Simulation summary

Within GGA-PBE, cubic K2AgGaF6 (#225) is found to have a unit cell volume of 653.9 Å³ and a number of formula units Z of 4.